{"formula": "tetragonal rubidium tetrachlorozincate", "sg": "I4/mmm, tetragonal", "xc": "LDA", "formation energy [eV per atom]": -1.81}
{"formula": "CsNaTe", "sg": "P4/nmm", "case": "holes", "xc": "r2SCAN with spin–orbit coupling", "Seebeck coefficient at 600 K (doping 1e+18 per cm³) [μV/K]": 602, "Seebeck coefficient at 600 K (doping 1e+19 per cm³) [μV/K]": 405, "Seebeck coefficient at 600 K (doping 1e+20 per cm³) [μV/K]": 218, "Seebeck coefficient at 600 K (doping 1e+21 per cm³) [μV/K]": 107}
{"formula": "tetragonal Cs2 I5 Pa1 Se1", "sg": "I4mm, tetragonal", "xc": "r2SCAN+rVV10", "field gradient Vzz (Cs) [×10²¹ V/m²]": -1.07, "field gradient's asymmetry (Cs)": 0.23, "quadrupole coupling size (Cs) [MHz]": 0.089, "highest NQR line (Cs) [MHz]": 0.019, "field gradient Vzz (Pa) [×10²¹ V/m²]": -13.1, "field gradient's asymmetry (Pa)": 0.00}
{"formula": "orthorhombic cadmium orthoborate", "sg": "Pnnm, orthorhombic", "xc": "r2SCAN", "energy above hull [meV/atom]": 0.0, "cohesive energy [eV/atom]": 4.89, "density [g/cm³]": 5.83}
{"formula": "orthorhombic C2 Ta2 Zr1", "sg": "Immm, orthorhombic", "xc": "r2SCAN", "nearest neighbours (Ta–C) [Å]": 2.17, "nearest neighbours (Zr–C) [Å]": 2.33}
{"formula": "tetragonal Au1 Ru2 Y3", "sg": "P4/mmm, tetragonal", "xc": "r2SCAN", "shear modulus [GPa]": 41.1, "Young's modulus [GPa]": 109, "Poisson ratio": 0.33, "density [g/cm³]": 8.90, "hydrostatic bulk modulus [GPa]": 108, "universal anisotropy index": 0.44}
{"formula": "tetragonal C1 Hf2 Mn2 Si2", "sg": "I4/mmm, tetragonal", "xc": "HSE06", "density of states within about 0.2 eV of the Fermi level [states/eV per atom]": 0.341, "spin polarisation near the Fermi level [%]": -32.95, "largest spin moment on one atom [μB]": 3.413}
{"formula": "hexagonal Pt1 Sc6 Se2", "sg": "P-62m, hexagonal", "xc": "r2SCAN", "resistivity times mean free path along worst axis [×10⁻¹⁶ Ω m²]": 48.8, "spin polarisation of current [%]": 30}
{"formula": "Rb3In2Sb2", "sg": "Immm", "xc": "r2SCAN+rVV10", "formation energy [eV per atom]": -0.48}
{"formula": "tetragonal Ba1 Sn1 Te4 Tl2", "sg": "I-42m, tetragonal", "xc": "r2SCAN+rVV10", "remark": "has imaginary modes", "most imaginary phonon frequency [cm-1]": -16, "highest phonon frequency [cm-1]": 176, "highest longitudinal phonon frequency at gamma [cm-1]": 176}
{"formula": "Co2Ni3Pt4", "sg": "C2/m", "xc": "r2SCAN", "volume [Å³ per atom]": 13.1}
{"formula": "monoclinic Ac3 Cl3 Nb1 O6", "sg": "P2_1/m, monoclinic", "xc": "r2SCAN", "net spin moment (with spin-orbit coupling) [μB per formula unit]": 0.99}
{"formula": "hexagonal Ge1 Nb1 Ru1", "sg": "P-62m, hexagonal", "xc": "r2SCAN", "unscreened plasma energy of free electrons [eV]": 2.80, "least unscreened plasma energy over polarisations [eV]": 2.02, "lowest plasmon [eV]": 7.86, "sunlight absorbed by an opaque piece [%]": 41, "daylight through a 10 nm film [%]": 13, "width of hyperbolic range [eV]": 0.00}
{"formula": "cubic Ba2 Cr1 O6 Ta1", "sg": "Fm-3m, cubic", "case": "300 K", "xc": "r2SCAN+U", "cubic forces at classical thermal displacements percent of harmonic": 15, "four phonon percent of heat carrying phonons scattering": 4, "tunnelling percent of conductivity": 3}
{"formula": "orthorhombic Al2 Pt2 Ti1", "sg": "Pmmn, orthorhombic", "xc": "r2SCAN", "states at the Fermi level [per eV per atom]": 0.46}
{"formula": "cubic Ga2 Pd6 Sr3", "sg": "Im-3m, cubic", "xc": "r2SCAN", "elastic constant (C11) [GPa]": 115, "elastic constant (C12) [GPa]": 60.1, "elastic constant (C44) [GPa]": 40.4}
{"formula": "VMoO2", "sg": "R-3m", "xc": "HSE06", "lowest optical phonon at the zone centre (negative if imaginary) [cm⁻¹]": 151.9}
{"formula": "monoclinic Mg1 O6 Si2 Sn1", "sg": "C2/c, monoclinic", "xc": "r2SCAN shifted to the HSE06 gap", "refractive index at 589 nm (along b)": 1.79, "refractive index at 589 nm (at 9° from a)": 1.82, "refractive index at 589 nm (nearly perpendicular to the ab plane)": 1.87}
{"formula": "LaZrRh", "sg": "P4/nmm", "xc": "r2SCAN", "shear modulus [GPa]": 21.4, "Young's modulus [GPa]": 59.4, "Poisson ratio": 0.39, "density [g/cm³]": 7.46, "hydrostatic bulk modulus [GPa]": 87.4, "universal anisotropy index": 1.0}
{"formula": "Ca4InO5", "sg": "I4/m", "case": "(310) surface, ending in Ca4InO5 over Ca4InO5", "xc": "r2SCAN", "outer atoms move out from slab middle (In) [Å]": 0.76}
{"formula": "orthorhombic S1 Si1 Te1", "sg": "Ima2, orthorhombic", "xc": "rVV10", "volume [Å³ per atom]": 30.3}
{"formula": "rhombohedral Br6 K1 Sr2 Tl1", "sg": "R3, rhombohedral", "xc": "r2SCAN+rVV10", "distance to the next valence band [eV]": 0.56}
{"formula": "Y2NiMnO6", "sg": "P21/c", "case": "(10-1) surface, ending in O over O and O, from the bulk band edges", "xc": "HSE06", "surface electron affinity [eV]": 3.52}
{"formula": "orthorhombic Au1 Ca1 In1", "sg": "Pnma, orthorhombic", "xc": "r2SCAN", "rms displacement along one axis at 0 K (Ca) [Å]": 0.055, "rms displacement along one axis at 0 K (Au) [Å]": 0.037, "rms displacement along one axis at 0 K (In) [Å]": 0.040}
{"formula": "Mg5ZnO6", "sg": "C2/m", "case": "Dy on Zn's site", "xc": "HSE06", "remark": "4f levels left out", "transition level above valence band (+1/0) [eV]": 5.46, "transition level below conduction band (+1/0) [eV]": 0.04}
{"formula": "monoclinic La1 Na3 Pu2 Te6", "sg": "C2/m, monoclinic", "xc": "r2SCAN+rVV10 shifted to the HSE06 gap", "refractive index at 589 nm (nearly perpendicular to the ab plane)": 2.58, "refractive index at 589 nm (at 5° from a)": 2.96, "refractive index at 589 nm (along b)": 3.01}
{"formula": "tetragonal Ba2 Cu1 In7", "sg": "P-4m2, tetragonal", "xc": "r2SCAN", "interband ε2 (3 eV)": 13, "interband ε2 (5 eV)": 4.5}
{"formula": "orthorhombic silicon diselenide", "sg": "Ibam, orthorhombic", "case": "at p = 8 GPa", "xc": "rVV10", "lowest optical phonon at the zone centre (negative if imaginary) [cm⁻¹]": 92.15}
{"formula": "amorphous Hf43Ta30Lu27 oxide", "xc": "r2SCAN+rVV10", "remark": "a learned potential made the glass; this method failed its lab check; its conductivities tend to be low", "Allen-Feldman thermal conductivity at 300 K [W/(m K)]": 0.757, "thermal diffusivity at 300 K [mm²/s]": 0.310}
{"formula": "orthorhombic As2 Cs2 Sn1", "sg": "Ibam, orthorhombic", "case": "conduction electrons", "xc": "r2SCAN with spin–orbit coupling", "highest power factor over relaxation time (300 K) [×10¹⁰ W/(m K² s)]": 27, "highest power factor over relaxation time (600 K) [×10¹⁰ W/(m K² s)]": 47, "highest power factor over relaxation time (900 K) [×10¹⁰ W/(m K² s)]": 57}
{"formula": "crystalline Mo/a-HfSiO4 interface, interfacial oxygen 2 nm⁻²", "xc": "r2SCAN with HSE06 band edges", "remark": "a learned potential made the glass; doubtful", "hole barrier [eV]": 4.291}
{"formula": "tetragonal Bi1 La5 Te4", "sg": "I4/mmm, tetragonal", "xc": "r2SCAN+rVV10", "interband ε2 (3 eV)": 4.5, "interband ε2 (5 eV)": 10}